Q: What does r2SCAN+rVV10 give for amorphous Sb12In11Te77 (remark: a learned potential made the glass)?
A: The specific heat capacity in the harmonic approximation at 100 K is 0.169 kJ/(kg K), the specific heat capacity in the harmonic approximation at 150 K is 0.184 kJ/(kg K), the specific heat capacity in the harmonic approximation at 200 K is 0.190 kJ/(kg K), the specific heat capacity in the harmonic approximation at 250 K is 0.193 kJ/(kg K), the specific heat capacity in the harmonic approximation at room temperature is 0.195 kJ/(kg K) and the specific heat capacity in the harmonic approximation at 400 K is 0.196 kJ/(kg K).

Q: What does r2SCAN+rVV10 give for non-crystalline (TiO2)0.743(Nb2O5)0.138(La2O3)0.06(ZrO2)0.06 (remark: a learned potential made the glass)?
A: The specific heat capacity in the harmonic approximation at 500 K is 0.656 kJ/(kg K) and the specific heat capacity in the harmonic approximation at 600 K is 0.680 kJ/(kg K).

Q: What does r2SCAN give for a-Zr67Cu28Al5 (at.%) (remark: a learned potential made the glass)?
A: The specific heat capacity in the harmonic approximation at 100 K is 0.219 kJ/(kg K), the specific heat capacity in the harmonic approximation at 150 K is 0.262 kJ/(kg K), the specific heat capacity in the harmonic approximation at 200 K is 0.281 kJ/(kg K), the specific heat capacity in the harmonic approximation at 250 K is 0.291 kJ/(kg K), the specific heat capacity in the harmonic approximation at room temperature is 0.297 kJ/(kg K) and the specific heat capacity in the harmonic approximation at 400 K is 0.303 kJ/(kg K).

Q: What does r2SCAN+rVV10 give for non-crystalline Si73H27 (1.958 g/cm3) (remark: a learned potential made the glass)?
A: The specific heat capacity in the harmonic approximation at 500 K is 0.985 kJ/(kg K) and the specific heat capacity in the harmonic approximation at 600 K is 1.03 kJ/(kg K).

Task: estimate the r2SCAN+rVV10 result for amorphous Hf85Lu9Sr6 oxide (remark: a learned potential made the glass).
Answer: specific heat capacity in the harmonic approximation at 500 K 0.320 kJ/(kg K) and specific heat capacity in the harmonic approximation at 600 K 0.330 kJ/(kg K)

Q: What does r2SCAN+rVV10 give for non-crystalline 77.6SiO2·22.4Na2O (remark: a learned potential made the glass)?
A: The specific heat capacity in the harmonic approximation at 500 K is 1.01 kJ/(kg K) and the specific heat capacity in the harmonic approximation at 600 K is 1.07 kJ/(kg K).

Q: What does r2SCAN+rVV10 give for amorphous Ti52La36Al12 oxide (remark: a learned potential made the glass)?
A: The specific heat capacity in the harmonic approximation at 100 K is 0.200 kJ/(kg K), the specific heat capacity in the harmonic approximation at 150 K is 0.304 kJ/(kg K), the specific heat capacity in the harmonic approximation at 200 K is 0.384 kJ/(kg K), the specific heat capacity in the harmonic approximation at 250 K is 0.444 kJ/(kg K), the specific heat capacity in the harmonic approximation at room temperature is 0.488 kJ/(kg K) and the specific heat capacity in the harmonic approximation at 400 K is 0.544 kJ/(kg K).

Q: What does r2SCAN+rVV10 give for non-crystalline C86H14 (2.292 g/cm3) (remark: a learned potential made the glass)?
A: The specific heat capacity in the harmonic approximation at 100 K is 0.129 kJ/(kg K), the specific heat capacity in the harmonic approximation at 150 K is 0.277 kJ/(kg K), the specific heat capacity in the harmonic approximation at 200 K is 0.446 kJ/(kg K), the specific heat capacity in the harmonic approximation at 250 K is 0.623 kJ/(kg K), the specific heat capacity in the harmonic approximation at room temperature is 0.796 kJ/(kg K) and the specific heat capacity in the harmonic approximation at 400 K is 1.11 kJ/(kg K).

Task: estimate the r2SCAN+rVV10 result for a-Zr23.3Al12O64.7 (remark: a learned potential made the glass).
Answer: specific heat capacity in the harmonic approximation at 100 K 0.181 kJ/(kg K), specific heat capacity in the harmonic approximation at 150 K 0.297 kJ/(kg K), specific heat capacity in the harmonic approximation at 200 K 0.392 kJ/(kg K), specific heat capacity in the harmonic approximation at 250 K 0.464 kJ/(kg K), specific heat capacity in the harmonic approximation at room temperature 0.517 kJ/(kg K) and specific heat capacity in the harmonic approximation at 400 K 0.587 kJ/(kg K)

Task: estimate the r2SCAN result for a-Co78Zr11Si11 (at.%) (remark: a learned potential made the glass).
Answer: specific heat capacity in the harmonic approximation at 100 K 0.233 kJ/(kg K), specific heat capacity in the harmonic approximation at 150 K 0.311 kJ/(kg K), specific heat capacity in the harmonic approximation at 200 K 0.352 kJ/(kg K), specific heat capacity in the harmonic approximation at 250 K 0.374 kJ/(kg K), specific heat capacity in the harmonic approximation at room temperature 0.388 kJ/(kg K) and specific heat capacity in the harmonic approximation at 400 K 0.402 kJ/(kg K)

Q: What does r2SCAN+rVV10 give for amorphous As27Si6Te49S18 (remark: a learned potential made the glass)?
A: The specific heat capacity in the harmonic approximation at 500 K is 0.270 kJ/(kg K) and the specific heat capacity in the harmonic approximation at 600 K is 0.272 kJ/(kg K).

Task: estimate the r2SCAN result for a-W80Ni20 (at.%) (remark: a learned potential made the glass; some cells are partly ordered).
Answer: specific heat capacity in the harmonic approximation at 100 K 0.108 kJ/(kg K), specific heat capacity in the harmonic approximation at 150 K 0.131 kJ/(kg K), specific heat capacity in the harmonic approximation at 200 K 0.141 kJ/(kg K), specific heat capacity in the harmonic approximation at 250 K 0.146 kJ/(kg K), specific heat capacity in the harmonic approximation at room temperature 0.150 kJ/(kg K) and specific heat capacity in the harmonic approximation at 400 K 0.153 kJ/(kg K)

Q: What does r2SCAN give for amorphous Zr50Si31Al19 (remark: a learned potential made the glass)?
A: The specific heat capacity in the harmonic approximation at 100 K is 0.215 kJ/(kg K), the specific heat capacity in the harmonic approximation at 150 K is 0.294 kJ/(kg K), the specific heat capacity in the harmonic approximation at 200 K is 0.338 kJ/(kg K), the specific heat capacity in the harmonic approximation at 250 K is 0.364 kJ/(kg K), the specific heat capacity in the harmonic approximation at room temperature is 0.379 kJ/(kg K) and the specific heat capacity in the harmonic approximation at 400 K is 0.396 kJ/(kg K).

Q: What does r2SCAN+rVV10 give for amorphous Ti62Bi38 oxide (remark: a learned potential made the glass)?
A: The specific heat capacity in the harmonic approximation at 100 K is 0.170 kJ/(kg K), the specific heat capacity in the harmonic approximation at 150 K is 0.250 kJ/(kg K), the specific heat capacity in the harmonic approximation at 200 K is 0.311 kJ/(kg K), the specific heat capacity in the harmonic approximation at 250 K is 0.357 kJ/(kg K), the specific heat capacity in the harmonic approximation at room temperature is 0.389 kJ/(kg K) and the specific heat capacity in the harmonic approximation at 400 K is 0.431 kJ/(kg K).

Task: estimate the r2SCAN+rVV10 result for non-crystalline Hf0.87Zr0.13O1.825N0.117 (remark: a learned potential made the glass).
Answer: specific heat capacity in the harmonic approximation at 100 K 0.118 kJ/(kg K), specific heat capacity in the harmonic approximation at 150 K 0.176 kJ/(kg K), specific heat capacity in the harmonic approximation at 200 K 0.221 kJ/(kg K), specific heat capacity in the harmonic approximation at 250 K 0.256 kJ/(kg K), specific heat capacity in the harmonic approximation at room temperature 0.281 kJ/(kg K) and specific heat capacity in the harmonic approximation at 400 K 0.313 kJ/(kg K)

Task: estimate the r2SCAN result for a-Zr55Zn40Co5 (at.%) (remark: a learned potential made the glass).
Answer: specific heat capacity in the harmonic approximation at 500 K 0.309 kJ/(kg K) and specific heat capacity in the harmonic approximation at 600 K 0.310 kJ/(kg K)